First-principles data

According to r²SCAN+rVV10 shifted to the HSE06 gap, triclinic C$_6$H$_{16}$N$_2$O$_{10}$Te$_2$V$_2$ (P$\bar{1}$) has an onset of direct absorption at 1 per μm of 4.24 eV, a calculated onset above band gap of 0.00 eV, an onset of direct absorption at 10 per μm of 4.65 eV, a direct absorption at 589 nm of 0.00 per μm and an efficiency of an ideal solar cell 0.5 μm thick by direct absorption of 0.0 %.